First-principles data

| Compound | Symmetry | Theory | Magnetic moment [μB per formula unit] |
|---|---|---|---|
| IrRb2BrCl5 | I4mm | r2SCAN+rVV10 | 1.00 |
| Nb5MoSnTe | Pmm2 | r2SCAN+rVV10 | 0.00 |
| Be2Pd2Ge | I4/mmm | r2SCAN | 0.00 |
| ZrP | R3m | r2SCAN | 0.00 |
| monoclinic SiAs | C2/m | r2SCAN+rVV10 | 0.00 |
| Cr4BiLiO8 | I-4m2 | PW91 | 0.00 |
| PuRb2CsI8 | P2/m | r2SCAN+U | 0.27 |
| Ag5CuPd2 | P4/mmm | r2SCAN | 0.00 |
| GeReO4 | Cmmm | r2SCAN | 0.00 |
| IrRuTiSc | F-43m | r2SCAN | 0.00 |
| NiCu | Pm-3m | LAK | 0.36 |
| CdAuAg3Ba | P-6m2 | r2SCAN | 0.00 |